Calculated properties

Li4ZrPbO6 (C2) / AM05 / CBM effective mass 0.68 m0
CaPbTi2O6 (P4mm) / GLLB-SC (remark: doubtful) / CBM effective mass 0.91 m0
w-BN (P63mc), at 7.5 GPa / DFT (r2SCAN) / CBM effective mass 0.40 m0
TlIn3I2Br2 (P21/m) / r2SCAN+rVV10 / CBM effective mass 0.25 m0